r2SCAN+rVV10 run on orthorhombic Cs3Ge2I4Cl3 (Imm2) finished: unit cell volume = 921.8 Å³, number of formula units Z = 2
r2SCAN run on hexagonal Ti2AlN (P6_3/mmc) finished: unit cell volume (8 atoms) = 104.5 Å³, volume per atom = 13.07 Å³